monoclinic EuF₅Ra (C2/c); r2SCAN; largest spin moment within a sphere 5.90 μB
α-quartz silica (P3₂21), C atom occupying a Si lattice site adjacent to a Cu interstitial; PBE0 (remark: C_Si–Cu_i can rearrange into a lower defect); binding energy (positive if they attract) (C_Si(0) + Cu_i(+2) → C_Si–Cu_i(+2)) 0.74 eV; binding energy (positive if they attract) (C_Si(0) + Cu_i(+1) → C_Si–Cu_i(+1)) 0.26 eV
monoclinic AgAsF₆Se₃ (C2/m); HSE06; calculated least direct gap 2.77 eV; calculated band gap with spin-orbit coupling 2.71 eV
monoclinic CdPt₅ (C2/m); PBEsol; lowest optical phonon at the zone centre (negative if imaginary) 81.73 cm⁻¹
palmierite-type Ba₃Nb₂O₈ (R3̄m); r2SCANh (remark: without LO-TO splitting); top optical phonon 870 cm⁻¹
monoclinic strontium gallate (SrGa₂O₄) (P2₁/c); r2SCAN; strongest infrared line 508 cm-1; strongest infrared line's intensity 440 km/mol; total infrared intensity 3765 km/mol; highest polar longitudinal frequency 783 cm-1
orthorhombic O₅Sc₂Ti (Cmcm); r2SCAN; density 3.62 g/cm³; cohesive energy 7.02 eV/atom
trigonal CGa₂Mn₄N (P3̄m1); r2SCAN; states at the Fermi level 0.25 per eV per atom
trigonal As₂BiSb (P3m1); r2SCAN+rVV10; shear modulus 16 GPa; Young's modulus 41 GPa
monoclinic NiScY (P2₁/m); r2SCAN; resistivity times mean free path along worst axis 38.5 ×10⁻¹⁶ Ω m²
orthorhombic iron dinitride (FeN₂) (Pnnm), (101) face, outermost layer N, subsurface Fe; r2SCAN; surface energy 1.01 J/m²
monoclinic Ca₂HoO₆Ta (P2₁/c); r2SCANh (remark: 4f moments left out); net moment 0.00 μB per atom
tetragonal CoIr₉Nb₂ (P4/mmm); r2SCAN; states at the Fermi level per eV per atom of its element (Nb 4d) 0.27; states at the Fermi level per eV per atom of its element (Co 3d) 0.74; states at the Fermi level per eV per atom of its element (Ir 5d) 0.55
tetragonal AgLa₅S₈ (I4̄), ε_biax = -0.8% in the (100) plane; PBEsol; mean electron mass 0.68 electron masses
tetragonal MgPt₂Sb₂Ti (I4̄2d); r2SCAN; energy above hull 0.0 meV/atom; cohesive energy 4.71 eV/atom; density 9.64 g/cm³; formation energy with spin-orbit coupling -0.891 eV/atom
perovskite calcium stannate, electrons as charge carriers; r2SCAN with spin–orbit coupling; Seebeck coefficient at 600 K (doping 1e+18 per cm³) -470 μV/K; Seebeck coefficient at 600 K (doping 1e+19 per cm³) -276 μV/K; Seebeck coefficient at 600 K (doping 1e+20 per cm³) -108 μV/K
monoclinic InO₄Rb₂Tl (P2/m); TM; energy of formation -1.40 eV per atom
LiBaB3S6 (Cc); r2SCAN; distance to the next valence band 0.01 eV
triclinic C₁₆H₁₄CoN₄O₂S₂ (P1̄); r2SCAN+rVV10; Neel temperature 2.3 K; mean field temperature 8.8 K; Curie Weiss temperature -7.0 K; magnon bandwidth 1.7 meV; fastest magnon speed 1.2 km/s
rhombohedral B₂Pt₇Sr₃ (R3̄m); r2SCAN; shear modulus 63.2 GPa; Young's modulus 165 GPa; Poisson ratio 0.30; density 13.1 g/cm³; hydrostatic bulk modulus 139 GPa; universal anisotropy index 0.34
LiCuFeO4 (Imma); r2SCAN; net moment 0.00 μB per atom
monoclinic Mg₂Na₃PaTe₆ (C2/m); r2SCAN+rVV10; electrons per atom (filled shells, Pa 6d) 2.8; electrons per atom (filled shells, Pa 5f) 1.7; band centre from the valence band top (filled shells, Pa 5f) -0.76 eV; electrons per atom (filled shells, Te 5s) 1.8; band centre from the valence band top (filled shells, Te 5s) -9.99 eV; electrons per atom (filled shells, Te 5p) 4.9
tetragonal Ba₂Bi₃Pt₄Sb (P4̄m2); r2SCAN+rVV10; reflectance (450 nm) 40 %; reflectance (550 nm) 44 %; reflectance (633 nm) 53 %; reflectance (650 nm) 53 %
SrCuSb (P63/mmc), electrons; r2SCAN with spin–orbit coupling (remark: The undoped crystal's own electrons and holes change the coefficient by 10 μV/K or more up to 10²⁰ per cm³ at 300 K, up to 10²⁰ at 600 K and up to 10²¹ at 900 K, and the second set's often at heavier doping and lower temperature too. Those values, of which some even have their sign reversed, hang on the overlap, and on giving electrons and holes the same relaxation time. r2SCAN can close a real gap. HSE06 gives these bands a gap of 0.23 eV); highest power factor over relaxation time (300 K) 26 ×10¹⁰ W/(m K² s); highest power factor over relaxation time (600 K) 71 ×10¹⁰ W/(m K² s); highest power factor over relaxation time (900 K) 99 ×10¹⁰ W/(m K² s)